First-principles data

r2SCAN+rVV10 with HSE06 band edges run on ML WSSe (Se side down)/hafnium ditelluride (remark: this method failed a lab check: a barrier's change between two contacts, against spectra) finished: n-SBH = 1.52 eV, p-SBH = 0.407 eV
PBEsol + SOC run on rhombohedral Hf2ZrC2 (R-3m) finished: ħω_max = 79 meV
r2SCAN+U run on tetragonal Ni(VO)2(PO4)2·4H2O (I4/m), at T = 300 K finished: wavenumber below which vibrational modes carry 50% of the heat current = 67 cm^-1, wavenumber below which vibrational modes carry 90% of the heat current = 291 cm^-1
r2SCANh run on Mg2Pb2SbPAs2 (P1) finished: calculated band-gap energy = 0.6 eV